PBEsol run on V2CoIrSi8 in R3m, rhombohedral finished: unit-cell volume (hexagonal axes, 36 atoms) = 514.5 Å³, volume per atom = 14.29 Å³
r2SCAN run on AgCd2GaTe4 in I-42m finished: unit cell volume (16 atoms) = 527.2 Å³, volume per atom = 32.95 Å³
rVV10 run on NbTe3Se8 in C2/m, monoclinic finished: volume of the conventional unit cell = 659.7 Å³, number of formula units Z = 2
r²SCAN+SOC run on BaZr2As2 in I4/mmm, tetragonal finished: volume of the conventional unit cell (10 atoms) = 268.1 Å³
rVV10 run on VMoCl6 in P-31m, trigonal finished: unit cell volume = 188.6 Å³, number of atoms in the cell = 8, volume per atom = 23.58 Å³
r²SCANh run on Ag15CuCd8Si8S32 in P1, triclinic finished: volume of the unit cell (64 atoms) = 1411 Å³
optB88-vdW run on Hf3Se4Te2 in P3m1, trigonal finished: unit-cell volume (Z = 1) = 247.4 Å³
r2SCAN run on Cs2KRbPt2C4 in Cm, monoclinic finished: unit cell volume = 547.5 Å³, number of formula units Z = 2
r2SCAN run on CrSnSe2 in I4/mmm finished: conventional cell volume = 418.6 Å³, number of atoms in the cell = 16
LDA run on defect chalcopyrite HgGa2Se4 finished: cell volume V = 347.8 Å³, number of atoms in the cell = 14
HSE06 run on ordered Sb2Se0.5Te2.5 in C2/m, monoclinic finished: cell volume V = 674.1 Å³, number of atoms in the cell = 20
PBEsol run on zinc-blende AlP finished: unit cell volume (8 atoms) = 163.8 Å³
LDA run on La3ScO6 in P3m1 finished: unit-cell volume (10 atoms) = 143.5 Å³
r²SCAN+rVV10 run on Cs2TiN2 in Ibam, orthorhombic finished: unit cell volume (Z = 4) = 486.8 Å³, volume per atom = 24.34 Å³
r²SCAN+U+rVV10 run on Cs3Fe2Br9 in P63/mmc finished: unit cell volume (28 atoms) = 913.4 Å³, volume per atom = 32.62 Å³
PBEsol run on Hf4N3 in I4/mmm, tetragonal finished: volume of the unit cell = 181.1 Å³, number of atoms in the cell = 14, volume per atom = 12.93 Å³
r²SCAN+rVV10 run on TiMoPtCu in Pmmm, orthorhombic finished: cell volume V (4 atoms) = 57.30 Å³
PBE run on LiSi2C4 in Amm2 finished: volume of the unit cell = 174.4 Å³, number of atoms in the cell = 14
PBEsol run on Cd2Be3Se5 in I-4m2, tetragonal finished: volume of the unit cell (20 atoms) = 419.3 Å³
LDA run on In2O3 in R3m finished: conventional cell volume (hexagonal axes, Z = 3) = 198.1 Å³
PET-OMat-S (machine-learned potential) run on Ta2Nb2MoWN6 in P-6 finished: unit cell volume = 136.8 Å³, number of atoms in the cell = 12
PBE run on NbW3 in Pm-3m, cubic finished: unit-cell volume (4 atoms) = 67.80 Å³
r2SCAN run on TiCu2Zn3 in P-3m1, trigonal finished: cell volume (6 atoms) = 81.84 Å³
PET-OMat-S (machine-learned potential) run on GaAlPSb in R3m finished: volume of the unit cell (hexagonal axes) = 306.1 Å³, number of formula units Z = 3
r2SCAN run on PtZn3P2 in P-4m2 finished: cell volume V (6 atoms) = 95.58 Å³
r²SCAN+D3 run on SbOCl5 in R3, rhombohedral finished: unit cell volume (hexagonal axes) = 1773 Å³, number of atoms in the cell = 63
PBEsol run on Be3Zn4S5Se2 in R3m, rhombohedral finished: unit cell volume (hexagonal axes, 42 atoms) = 750.4 Å³
LDA run on ScInAl2N4 in I-4, tetragonal finished: cell volume V = 194.3 Å³, number of formula units Z = 2
rigid-ion Morse (force field) run on Ca5Zn2O7 in C2/m, monoclinic finished: cell volume V = 347.1 Å³, number of formula units Z = 2
LDA run on Heusler LiPd2Ge finished: unit-cell volume (Z = 4) = 208.0 Å³
r2SCAN run on KMg2N2 in C2/m, monoclinic finished: conventional cell volume = 153.5 Å³, number of atoms in the cell = 10, volume per atom = 15.35 Å³
r2SCAN run on Ba2CeTcO6 in Fm-3m, cubic finished: conventional cell volume = 608.4 Å³, number of formula units Z = 4